crystal & space group & method & result \\
\hline
TaYO4 & #65 & SevenNet-0 (machine-learned potential) & cell volume V 164.3 Å³; number of atoms in the cell 12 \\
GaTa & #63 & r2SCAN+rVV10 & cell volume V (8 atoms) 128.2 Å³; volume per atom 16.03 Å³ \\
CdUSr2O6 & #225 & PBEsol & cell volume V (Z = 4) 613.1 Å³; volume per atom 15.33 Å³ \\
rock-salt MnN & #225 & r2SCAN & cell volume V (8 atoms) 73.44 Å³ \\
Mo3ThCs2O12 & #58 & r2SCAN & cell volume V (72 atoms) 1397 Å³ \\
Ni2VAl & Fm-3m & PBE & cell volume V (Z = 4) 195.2 Å³ \\
Mg8Al8AsO8N7 & P1 & HSE06 & cell volume V (32 atoms) 373.4 Å³; volume per atom 11.67 Å³ \\
Ga2GeO5 & Pnnm & PBEsol & cell volume V 396.3 Å³; number of atoms in the cell 32 \\
CuW & #166 & SevenNet-0 (machine-learned potential) & cell volume V (hexagonal axes, 6 atoms) 88.19 Å³; volume per atom 14.70 Å³ \\
AlIn4Mg3Ba2 & #115 & r2SCAN & cell volume V (Z = 1) 286.8 Å³ \\
Cs2Sb & #62 & HSE06 & cell volume V (Z = 8) 1198 Å³ \\
rock-salt SrSe & Fm-3m & PBE & cell volume V (Z = 4) 253.3 Å³; volume per atom 31.66 Å³ \\
TlAgSe2 & #119 & LDA & cell volume V (8 atoms) 184.5 Å³; volume per atom 23.06 Å³ \\
defect chalcopyrite Ga2CdSe4 & - & PET-OMAD-S (machine-learned potential) & cell volume V 354.0 Å³; number of formula units Z 2; volume per atom 25.28 Å³ \\
Mg2Zn2Se3Te & Cm & r2SCAN+SOC & cell volume V 360.7 Å³; number of formula units Z 2 \\
NbWCSi & #25 & PBEsol & cell volume V 53.52 Å³; number of atoms in the cell 4; volume per atom 13.38 Å³ \\
Co3Au & P-3 & r2SCAN & cell volume V (48 atoms) 604.3 Å³; volume per atom 12.59 Å³ \\
BaLaRh2Ge2 & P4mm & PBEsol & cell volume V (6 atoms) 137.5 Å³; volume per atom 22.92 Å³ \\
PdAu & P-6m2 & PBEsol & cell volume V 31.59 Å³; number of formula units Z 1 \\
Sn3W2O9 & P213 & r2SCAN & cell volume V 1191 Å³; number of formula units Z 4 \\
SnRu2Zr & #225 & SOGGA11 & cell volume V 271.5 Å³; number of atoms in the cell 16; volume per atom 16.97 Å³ \\
InAu2Y3 & #123 & WC & cell volume V 139.1 Å³; number of atoms in the cell 6 \\
In3Pd & #63 & PBEsol & cell volume V 368.5 Å³; number of formula units Z 4 \\
Er2Fe2Si2C & C2/m & r2SCAN & cell volume V 212.5 Å³; number of atoms in the cell 14 \\
In2GaP2Sb & P3m1 & PET-MAD-S 1.6 (machine-learned potential) & cell volume V (Z = 1) 160.5 Å³ \\
PbSiO3 & R-3 & HSE06+D3 & cell volume V (hexagonal axes) 407.4 Å³; number of formula units Z 6; volume per atom 13.58 Å³ \\
high quartz (SiO2) & - & PBE+D3(BJ) & cell volume V (9 atoms) 124.7 Å³; volume per atom 13.85 Å³ \\
CaMg2WO6 & R3 & r2SCAN & cell volume V (hexagonal axes) 344.7 Å³; number of formula units Z 3 \\
TlFe2S2 & #139 & r2SCAN & cell volume V (10 atoms) 174.3 Å³ \\
NiLiCl3 & #70 & r2SCAN+U & cell volume V (80 atoms) 1532 Å³ \\
SiSn & P3m1 & PBE & cell volume V (6 atoms) 167.2 Å³ \\
ZnCaSr4 & #123 & r2SCAN & cell volume V (6 atoms) 266.8 Å³ \\